hybrid DFT (HSE06) predicts that AgGaP2S6 (#5) has an electronic contribution to the dielectric constant of 6.07, a refractive index (RI) of 2.46, a birefringence of 0.552, an electronic zero-frequency reflectivity R(0) of 0.179 and an αel of 30.8 Å³ per formula unit.
hybrid DFT (HSE06) predicts that C4H7KO6 (#9) has an electronic contribution to the dielectric constant of 2.29, a refractive index (RI) of 1.51, a birefringence of 0.078, an electronic zero-frequency reflectivity R(0) of 0.042 and an αel of 12.4 Å³ per formula unit.
DFT (r2SCAN) gives GeBrF (Pna21) an electronic contribution to the dielectric constant of 3.58, a min. optical phonon freq. (Γ point) of 18 1/cm, a maximum zone-center phonon frequency with LO-TO splitting of 479 1/cm and a mean polar phonon frequency of 47 1/cm.
r2SCAN and r2SCAN+rVV10 gives K2PrI5 (#62) an electronic contribution to the dielectric constant of 3.94, a lattice contribution to the static dielectric constant of 3.78, a refractive index (RI) of 1.98, a birefringence of 0.058, an electronic zero-frequency reflectivity R(0) of 0.109 and an αel of 37.2 Å³ per formula unit.
hybrid DFT (HSE06) predicts that SrZnAsO (#164) has an electronic contribution to the dielectric constant of 6.35, a refractive index (RI) of 2.52, a birefringence of 0.326, an electronic zero-frequency reflectivity R(0) of 0.186 and an αel of 12.0 Å³ per formula unit.
r2SCAN+U and HSE06 gives Ag2MgFeF7 weberite (remark: has imaginary modes) an electronic contribution to the dielectric constant of 2.50, a refractive index (RI) of 1.58, a birefringence of 0.016, an electronic zero-frequency reflectivity R(0) of 0.051, an αel of 11.5 Å³ per formula unit and a max. polar LO freq. of 601 1/cm.
hybrid DFT (HSE06) gives PdN2F3 (#12) an electronic contribution to the dielectric constant of 3.30, a refractive index (RI) of 1.82, a birefringence of 0.592, an electronic zero-frequency reflectivity R(0) of 0.084 and an αel of 8.96 Å³ per formula unit.
hybrid DFT (HSE06) gives Ba2AlSbO6 (Fm-3m) an electronic contribution to the dielectric constant of 3.95, a refractive index (RI) of 1.99, a birefringence of 0.000, an electronic zero-frequency reflectivity R(0) of 0.109 and an αel of 15.0 Å³ per formula unit.
DFT (r2SCAN) gives TaNbO5 (#62) (remark: has imaginary modes) an electronic contribution to the dielectric constant of 4.04, a refractive index (RI) of 2.01, a birefringence of 0.035, an electronic zero-frequency reflectivity R(0) of 0.112, an αel of 15.0 Å³ per formula unit and a max. polar LO freq. of 1023 1/cm.
hybrid DFT (HSE06) gives Bi2Al4O9 (Pbam) an electronic contribution to the dielectric constant of 3.82, a refractive index (RI) of 1.95, a birefringence of 0.085, an electronic zero-frequency reflectivity R(0) of 0.104 and an αel of 20.7 Å³ per formula unit.
hybrid DFT (HSE06) predicts that Mn3Sb2O4I4 (#64) has an electronic contribution to the dielectric constant of 4.45, a refractive index (RI) of 2.11, a birefringence of 0.161, an electronic zero-frequency reflectivity R(0) of 0.127 and an αel of 42.3 Å³ per formula unit.
r2SCAN+U and HSE06 gives Ti3V2W(PO4)6 (R3) an electronic contribution to the dielectric constant of 3.68, a lattice contribution to the static dielectric constant of 5.53, a refractive index (RI) of 1.92, a birefringence of 0.230, an electronic zero-frequency reflectivity R(0) of 0.099 and an αel of 50.6 Å³ per formula unit.
hybrid DFT (HSE06) gives LaAlH6 (R-3m) an electronic contribution to the dielectric constant of 5.42, a refractive index (RI) of 2.33, a birefringence of 0.038, an electronic zero-frequency reflectivity R(0) of 0.159 and an αel of 11.0 Å³ per formula unit.
DFT (r2SCAN) predicts that Ba2V2O7 (C2/m) has an electronic contribution to the dielectric constant of 3.30, a lattice contribution to the static dielectric constant of 6.20, a refractive index (RI) of 1.82, a birefringence of 0.040, an electronic zero-frequency reflectivity R(0) of 0.084 and an αel of 20.9 Å³ per formula unit.
DFT (r2SCAN) predicts that perovskite LaErO3 has an electronic contribution to the dielectric constant of 4.26, a refractive index (RI) of 2.07, a birefringence of 0.057, an electronic zero-frequency reflectivity R(0) of 0.121 and an αel of 9.27 Å³ per formula unit.
hybrid DFT (HSE06) predicts that RbUO2(NO3)3 (#167) has an electronic contribution to the dielectric constant of 2.38, a refractive index (RI) of 1.54, a birefringence of 0.158, an electronic zero-frequency reflectivity R(0) of 0.046 and an αel of 18.2 Å³ per formula unit.